Compound  Symmetry  Functional  Density ρ [g/cc]  Formation energy with respect to competing phases [meV atom⁻¹]  Atomisation energy per atom [eV atom⁻¹]
CaZn3S4  Cmc21  DFT-r2SCAN  3.67  83  3.56